Calculated properties

Compound & Space group & Method & Result \\
\hline
Cs$_{2}$CoF$_{6}$ & No. 225 & r²SCAN & unit cell volume (Z = 4) 694.8 Å³; volume per atom 19.30 Å³ \\
Mn2RuAl3 & P4/mmm & r²SCAN & volume of the conventional unit cell (6 atoms) 81.38 Å³; volume per atom 13.56 Å³ \\
Na$_{2}$GeBrCl$_{3}$ & No. 38 & HSE06 & unit-cell volume 374.9 Å³; number of formula units Z 2 \\
ordered LaTa$_{0.5}$Nb$_{1.5}$Ru$_{2}$ & No. 21 & SG4 & cell volume V 405.7 Å³; number of atoms in the cell 20; volume per atom 20.29 Å³ \\
V$_{8}$Au & No. 139 & r²SCAN & unit cell volume (Z = 2) 245.7 Å³ \\
MnFeNi$_{5}$Ga & No. 38 & GGA-PBEsol & volume of the conventional unit cell (Z = 2) 175.9 Å³ \\
Cs$_{2}$VPoSe$_{2}$ & No. 12 & r2SCAN+rVV10 & unit cell volume 946.1 Å³; number of formula units Z 4 \\
HfMoSe3Te & P3m1 & PBE+D3(BJ) & volume of the unit cell 135.4 Å³; number of formula units Z 1; volume per atom 22.57 Å³ \\
TiVC$_{2}$ & No. 166 & GGA-PBE & cell volume (hexagonal axes) 114.9 Å³; number of atoms in the cell 12; volume per atom 9.576 Å³ \\
CaMoO4 & I41/amd & r²SCAN & unit cell volume 357.4 Å³; number of formula units Z 4; volume per atom 14.89 Å³ \\
Ti$_{2}$ReO$_{6}$ & No. 14 & r2SCAN+U & unit cell volume (Z = 2) 190.8 Å³ \\
Si$_{3}$Ge$_{2}$C$_{3}$ & No. 5 & GFN1-xTB (tight binding) & unit cell volume (Z = 2) 227.1 Å³ \\